Formula & Symmetry & Case & Theory & Remark & Result \\
\hline
KSbB2O6 & Cc & - & r²SCAN, harmonic, at constant volume & - & harmonic heat capacity at 298 K by r2SCAN 158 J/(mol K) \\
monoclinic europium rhodium titanium oxide Eu2RhTiO6 & C2/m, #12 & - & DFT-r2SCAN & - & energy above hull 11 meV/atom; cohesive energy 5.97 eV/atom; states at Fermi level 0.98 per eV per atom; unenhanced Sommerfeld coefficient 23.0 mJ/(mol K²); density 7.75 g/cm³ \\
monoclinic Sc6SnGe2Se3 & C2/m, #12 & - & DFT-r2SCAN & - & energy above hull 45 meV/atom; cohesive energy 4.91 eV/atom; states at Fermi level 0.20 per eV per atom; unenhanced Sommerfeld coefficient 5.8 mJ/(mol K²); density 4.93 g/cm³; formation energy with spin-orbit coupling -1.348 eV/atom \\
Sr3MgPdO6 & R-3c & - & DFT-r2SCAN & - & isochoric heat capacity (50 K) 33 J/(mol K); isochoric heat capacity (100 K) 99 J/(mol K); isochoric heat capacity (200 K) 185 J/(mol K); isochoric heat capacity (298 K) 223 J/(mol K); isochoric heat capacity (600 K) 260 J/(mol K); isochoric heat capacity (1000 K) 268 J/(mol K) \\
CaInPd2 & P4/mmm & - & DFT-r2SCAN & - & mean linear thermal expansion coefficient at 300 K 20.38 10⁻⁶/K; mean Grüneisen parameter at 300 K 2.638; heat capacity at constant pressure at 300 K 102.16 J/(mol K); entropy at 298.15 K 170.28 J/(mol K) \\
orthorhombic Sr2Ru4Ge2AsP & Amm2, #38 & - & PBEsol+DMFT & - & electronic heat capacity coefficient γ 10.57 mJ/(mol K²) \\
FeN2 & Pnnm & - & PBEsol+DMFT & - & electronic heat capacity coefficient γ 16.011 mJ/(mol K²) \\
monoclinic Ru-Co-Ni compound RuCo2Ni2 & C2/m, #12 & (001) surface, 10.6 Å thick layer & PBEsol+DMFT & - & electronic heat capacity coefficient γ 75.00 mJ/(mol K²) \\
PtGaAl4 & I41/amd & - & DFT-r2SCAN & - & energy above hull 0.0 meV/atom; cohesive energy 4.37 eV/atom; states at Fermi level 0.23 per eV per atom; unenhanced Sommerfeld coefficient 3.24 mJ/(mol K²); density 5.87 g/cm³; formation energy with spin-orbit coupling -0.551 eV/atom \\
B2 YbTl & - & - & DFT-r2SCAN & - & energy above hull 0.0 meV/atom; cohesive energy 2.59 eV/atom; states at Fermi level 0.71 per eV per atom; unenhanced Sommerfeld coefficient 3.34 mJ/(mol K²); density 11.43 g/cm³; formation energy with spin-orbit coupling -0.587 eV/atom \\
monoclinic Cu3AsSeS3 & Cm, #8 & - & DFT-r2SCAN & - & isochoric heat capacity (50 K) 59.2 J/(mol K); isochoric heat capacity (100 K) 118.4 J/(mol K); isochoric heat capacity (200 K) 169.6 J/(mol K); isochoric heat capacity (298 K) 184.8 J/(mol K); isochoric heat capacity (600 K) 196.0 J/(mol K); isochoric heat capacity (1000 K) 198.4 J/(mol K) \\
hexagonal Y3Mg3PdCuAg & P-6, #174 & - & DFT-r2SCAN & - & energy above hull 0.0 meV/atom; cohesive energy 3.55 eV/atom; states at Fermi level 0.81 per eV per atom; unenhanced Sommerfeld coefficient 17.10 mJ/(mol K²); density 5.14 g/cm³ \\
triclinic rubidium lithium molybdenum bromide RbLi2MoBr8 & P-1, #2 & - & r²SCAN+U+rVV10 & - & energy above hull 138 meV/atom; states at Fermi level 0.26 per eV per atom; unenhanced Sommerfeld coefficient 7.4 mJ/(mol K²); density 3.99 g/cm³ \\
tetragonal Sc-Mg-Bi compound Sc2MgBi & P4/mmm, #123 & - & DFT-r2SCAN & - & energy above hull 89 meV/atom; cohesive energy 3.42 eV/atom; states at Fermi level 0.14 per eV per atom; unenhanced Sommerfeld coefficient 1.32 mJ/(mol K²); density 5.64 g/cm³; formation energy with spin-orbit coupling -0.384 eV/atom \\
orthorhombic strontium nickel phosphide Sr2Ni8P & Amm2, #38 & - & DFT-r2SCAN & - & energy above hull 109 meV/atom; cohesive energy 4.20 eV/atom; states at Fermi level 0.65 per eV per atom; unenhanced Sommerfeld coefficient 16.8 mJ/(mol K²); density 7.00 g/cm³ \\
orthorhombic copper gallium phosphide CuGaP & Pmm2, #25 & - & PET-MAD, harmonic, at constant volume, on a structure that the potential relaxed and DFT didn't & - & harmonic heat capacity at 298 K by a learned potential 67.5 J/(mol K) \\
Ir2CoZn & R3m & (11-20) surface, 4.0 Å film & PBEsol+DMFT & - & electronic heat capacity coefficient γ 66.52 mJ/(mol K²) \\
cubic Nb-Ta-Mo compound NbTa2Mo & Fm-3m, #225 & - & PBEsol+DMFT & - & electronic heat capacity coefficient γ 10.876 mJ/(mol K²) \\
a-Zr-La-O (cation ratio Zr:La = 91:9) & - & - & r²SCAN+rVV10 & a learned potential made the glass & vibrational entropy at 300 K 2.31 k_B per atom; zero-point energy 66.7 meV/atom \\
monoclinic cobalt niobium telluride CoNbTe2 & P21/c, #14 & - & r²SCAN+rVV10 & - & energy above hull 76 meV/atom; cohesive energy 4.57 eV/atom; states at Fermi level 0.47 per eV per atom; unenhanced Sommerfeld coefficient 4.40 mJ/(mol K²); density 7.42 g/cm³; formation energy with spin-orbit coupling -0.368 eV/atom \\
monoclinic Ni-Pd-Pt compound Ni5Pd2Pt5 & C2/m, #12 & - & DFT-r2SCAN & - & energy above hull 41 meV/atom; cohesive energy 5.06 eV/atom; states at Fermi level 1.08 per eV per atom; unenhanced Sommerfeld coefficient 30.5 mJ/(mol K²); density 15.2 g/cm³; formation energy with spin-orbit coupling -0.067 eV/atom \\
orthorhombic La-Rh-Ga compound La4RhGa3 & Pmm2, #25 & - & DFT-r2SCAN & - & energy above hull 30 meV/atom; cohesive energy 4.40 eV/atom; states at Fermi level 0.84 per eV per atom; unenhanced Sommerfeld coefficient 15.84 mJ/(mol K²); density 6.75 g/cm³ \\
monoclinic barium thorium telluride BaThTe4 & C2/m, #12 & - & r²SCAN+rVV10 & - & energy above hull 9 meV/atom; cohesive energy 4.58 eV/atom; states at Fermi level 0.09 per eV per atom; unenhanced Sommerfeld coefficient 1.20 mJ/(mol K²); density 6.89 g/cm³; formation energy with spin-orbit coupling -1.474 eV/atom \\
tetragonal CuSbAs2 & I-42d, #122 & - & r²SCAN+rVV10 & - & isochoric heat capacity (50 K) 34.4 J/(mol K); isochoric heat capacity (100 K) 67.2 J/(mol K); isochoric heat capacity (200 K) 89.2 J/(mol K); isochoric heat capacity (298 K) 94.8 J/(mol K); isochoric heat capacity (600 K) 98.4 J/(mol K); isochoric heat capacity (1000 K) 99.2 J/(mol K) \\